Calculations on AuPt3 in Pmmm with SevenNet-0 (machine-learned potential) yield a conventional cell volume of 64.92 Å³ and a number of formula units Z of 1.
With vdW-DF-cx, we obtain for Cu2CrS4 in I-42m a conventional cell volume of 263.3 Å³, a number of atoms in the cell of 14 and a volume per atom of 18.81 Å³.
With r²SCAN+rVV10, we obtain for K3PdC2F in P4/mmm a conventional cell volume (Z = 1) of 159.5 Å³ and a volume per atom of 22.79 Å³.
With GGA-PBEsol, we obtain for BaSr3O3 in Imm2 a conventional cell volume (Z = 4) of 755.5 Å³ and a volume per atom of 26.98 Å³.
Calculations on TaAlO4 in F-43m with GGA-PBEsol yield a conventional cell volume of 569.0 Å³ and a number of formula units Z of 4.
Calculations on Rh2Cr in Cmcm with HSE yield a conventional cell volume of 151.8 Å³, a number of atoms in the cell of 12 and a volume per atom of 12.65 Å³.
With GGA-PBEsol, we obtain for Al2CuRu in P63mc a conventional cell volume (8 atoms) of 113.7 Å³.
Calculations on Rb3ZnSn4 in Pmmn with r²SCAN yield a conventional cell volume (16 atoms) of 621.3 Å³.
Calculations on Zn3P2S8 in P-4n2 with vdW-DF2 yield a conventional cell volume (Z = 2) of 608.1 Å³.
Calculations on orthorhombic NbKO3 with GGA-PBEsol yield a conventional cell volume (Z = 2) of 128.4 Å³.
With GGA-PBEsol, we obtain for K3AgC3N3 in P-1 a conventional cell volume (20 atoms) of 535.2 Å³.
Calculations on HgMgTe2 in Amm2 with MS2 yield a conventional cell volume of 1087 Å³ and a number of atoms in the cell of 32.
With GGA-PBE, we obtain for Zn2GeSiN4 in Pc a conventional cell volume of 178.0 Å³ and a number of formula units Z of 2.
Calculations on MnBeSiO4 in Pc with GGA-PBE yield a conventional cell volume of 157.9 Å³ and a number of formula units Z of 2.
With GGA-PBEsol, we obtain for CdK2CsF5 in Immm a conventional cell volume of 348.6 Å³, a number of atoms in the cell of 18 and a volume per atom of 19.36 Å³.
With GFN1-xTB (tight binding), we obtain for Al3P2As in Imm2 a conventional cell volume of 257.1 Å³, a number of formula units Z of 2 and a volume per atom of 21.42 Å³.